Simulation summary

We ran PET-MAD-S 1.6 (machine-learned potential) on GaAlIn2TeSe3 (No. 8) and found that its conventional cell volume (16 atoms) is 462.3 Å³.